Calculated properties

Compound & Symmetry & Theory & Remark & Result \\
\hline
tetragonal As2 La1 O8 Sr1 & No. 82 & HSE06 hybrid DFT & - & theoretical band gap in one spin channel 6.58 eV \\
orthorhombic Cl7 O1 S1 Ta1 & No. 62 & r²SCAN+rVV10 & - & magnitude of C$_{Q}$(O) 8.15 MHz; position of the highest-frequency peak in the oxygen NQR spectrum 2.45 MHz; sulfur electric field gradient (V$_{zz}$) -18.5 ×10²¹ V/m²; S quadrupolar asymmetry parameter η$_{Q}$ 0.01; magnitude of C$_{Q}$(S) 31.0 MHz; position of the highest-frequency peak in the sulfur NQR spectrum 15.5 MHz \\
trigonal Cd1 Hg1 Mg4 S6 & No. 156 & DFT (PBEsol) & - & C13 43.68 GPa; C33 82.17 GPa; C44 16.08 GPa; Poisson's ratio (Hill) 0.366; isotropic aggregate V$_{P}$ 4.767 km s⁻¹; transverse elastic wave velocity in the polycrystal 2.188 km s⁻¹ \\
monoclinic Fe1 La4 O1 S6 & No. 8 & r2SCAN meta-GGA & - & bandgap pressure coefficient α$_{P}$ -22.5 meV/GPa; theoretical hydrostatic deformation potential of the gap (dE_g/dlnV) 1.56 eV; theoretical direct band gap deformation potential ∂E$_{g}$,dir/∂ln V 1.53 eV; volume dependence of the magnetic moment, ∂ln m/∂ln V 0.12; hydrostatic bulk modulus 69.3 GPa \\
trigonal Ga2 Rh3 Sc1 & No. 164 & r2SCAN meta-GGA & - & distance between the nearest rhodium and gallium atoms 2.60 Å; distance between the nearest scandium and rhodium atoms 2.64 Å \\
cubic MgAu(100)/cubic Y$_{3}$Al$_{5}$O$_{12}$(100) & - & r²SCAN+rVV10 with HSE06 band edges & this method failed a lab check: a barrier's change between two metals on one substrate & electron Schottky barrier 0.98 eV; hole Schottky barrier 5.26 eV \\
monoclinic C3 Ge1 Si2 Sn1 Ta1 & No. 8 & r2SCAN meta-GGA & without LO-TO splitting & highest-frequency Γ mode without LO–TO splitting 770 cm-1 \\
orthorhombic Cl6 O2 Os2 Pb1 & No. 71 & r²SCAN+rVV10 & - & m$_{dh}$* 6.3 m_e; effective density of states at the valence band edge at 300 K 4e+20 per cm³; energy separation to the next valence band of the same spin 0.00 eV \\
Ba3ScU2O9 & Cm & r²SCAN+U & - & magnetization M 0.20 μB/atom \\
tetragonal B1 Pd2 Pt4 Y2 & No. 139 & r2SCAN meta-GGA & - & distance between the nearest platinum and boron atoms 2.11 Å; distance between the nearest palladium and boron atoms 2.22 Å; distance between the nearest yttrium and palladium atoms 2.93 Å \\
orthorhombic Al1 Hf1 Pd6 & No. 38 & r²SCAN+SOC & doubtful: it includes the strain energy of another functional's geometry & ΔE relative to the P4/mmm configuration 10.75 meV/atom \\
orthorhombic ordered CaTe$_{0.8}$Se$_{0.2}$ & No. 71 & r²SCAN+rVV10 & - & energy spacing of the two uppermost valence bands 0.03 eV \\